Calculated properties

According to DFT-HSE06, a (11-20) slab of KZnP (thickness ≈ 8 Å, Cs substituted for the outermost K) has a calculated bandgap energy of 1.96 eV.
At the r²SCAN+U level, Sr4Ca4Mn7TiO24 (Cm) shows a calculated bandgap energy of 1.04 eV.
At the GW (G₀W₀@r²SCAN) level, B5PAs4 (R3m) shows a calculated bandgap energy of 1.81 eV.
At the optB86b-vdW level, CuAl5 (Cmcm) shows a calculated bandgap energy of 0.00 eV.